DFT results

Ba2MoO4 in #139 was studied in r2SCAN+rVV10, where its magnetic moment equals 0.00 Bohr magnetons per atom.
Within r2SCAN+rVV10, TcBr3 in Pmmn is found to have a magnetic moment of 0.00 Bohr magnetons per atom.
Within r2SCAN+rVV10, Eu3CdO in #221 is found to have a magnetic moment of 4.50 Bohr magnetons per atom.
Zr6Cr3Ir2Pd in Cmmm was studied in DFT-r2SCAN, where its magnetic moment equals 0.27 Bohr magnetons per atom.
Fe5Co6Si in Immm was studied in DFT-r2SCAN, where its magnetic moment equals 2.11 Bohr magnetons per atom.
Within DFT-r2SCAN, LaY14Sc in #123 is found to have a magnetic moment of 0.01 Bohr magnetons per atom.
Within DFT-r2SCAN, AlTi6N4 in P63/mmc is found to have a magnetic moment of 0.00 Bohr magnetons per atom.
Within DFT-r2SCAN, Ta4VMo3 in #47 is found to have a magnetic moment of 0.00 Bohr magnetons per atom.
Y3AlN4 in #26 was studied in DFT-r2SCAN, where its magnetic moment equals 0.00 Bohr magnetons per atom.
Within r2SCAN+rVV10, MnAsTe4 in P2/m is found to have a magnetic moment of 0.44 Bohr magnetons per atom.
Within DFT-HSE06, GdNbO4 in I41/amd (on the lattice of GdVO4) is found to have a magnetic moment of 1.17 Bohr magnetons per atom.
GaNbWO6 in #4 was studied in DFT-r2SCAN, where its magnetic moment equals 0.00 Bohr magnetons per atom.
Hg3BeS4 in #31 was studied in r2SCAN+rVV10, where its magnetic moment equals 0.00 Bohr magnetons per atom.
FeCo6Al5 in P-3m1 was studied in DFT-r2SCAN (remark: the magnetic order is undecided), where its magnetic moment equals 0.00 Bohr magnetons per atom.
Ta10Se5S14 in #146 was studied in r2SCAN+rVV10 (remark: the magnetic order is undecided), where its magnetic moment equals 0.00 Bohr magnetons per atom.
Within DFT-r2SCAN, ordered Cs2Te0.5S0.5 in #123 is found to have a magnetic moment of 0.00 Bohr magnetons per atom.
Within r2SCAN+U+rVV10, Fr2AgMoCl6 in Fm-3m is found to have a magnetic moment of 0.00 Bohr magnetons per atom.
Within DFT-r2SCAN, CrVO4-type GaPO4 in Cmcm is found to have a magnetic moment of 0.00 Bohr magnetons per atom.
The (100) surface of Fe2Co3Ni2 in C2/m (11.5 Å film) was studied in DFT-PBEsol, where its magnetic moment equals 1.66 Bohr magnetons per atom.
Within r2SCAN+rVV10, CaCr2F12 in R-3 (remark: the magnetic order is undecided) is found to have a magnetic moment of 0.13 Bohr magnetons per atom.
ZrCrIn5 in #123 was studied in DFT-r2SCAN, where its magnetic moment equals 0.00 Bohr magnetons per atom.
Within DFT (LDA), Ni4Ag in #12 is found to have a magnetic moment of 0.44 Bohr magnetons per atom.
Within r2SCAN+rVV10, NaBi3 in #221 is found to have a magnetic moment of 0.00 Bohr magnetons per atom.
Within DFT-r2SCAN, CaCSbF in C2/m is found to have a magnetic moment of 0.00 Bohr magnetons per atom.
GdCu2 in #74 was studied in DFT-r2SCAN, where its magnetic moment equals 0.00 Bohr magnetons per atom.
Within DFT-HSE06, NaNbO2 in #194 is found to have a magnetic moment of 0.00 Bohr magnetons per atom.
MgAuSb in #120 was studied in r2SCAN+rVV10, where its magnetic moment equals 0.00 Bohr magnetons per atom.
TiCoGe in #189 was studied in PBEsol+SOC, where its magnetic moment equals 0.05 Bohr magnetons per atom.
Sr4ZnO5 in #29 was studied in DFT-r2SCAN, where its magnetic moment equals 0.00 Bohr magnetons per atom.
Within DFT-r2SCAN, ordered Ta0.5Nb0.5Ni7 in #123 is found to have a magnetic moment of 0.30 Bohr magnetons per atom.
Within DFT-r2SCAN, ordered Hf1.5Ti0.5Ni in #227 is found to have a magnetic moment of 0.00 Bohr magnetons per atom.
Na3Ca2NpS6 in #12 was studied in DFT-r2SCAN, where its magnetic moment equals 0.17 Bohr magnetons per atom.